DFT results

Q: What does PBEsol give for SrSb2HfO6 in R3?
A: The unit cell volume (hexagonal axes) is 508.1 Å³ and the number of atoms in the cell is 30.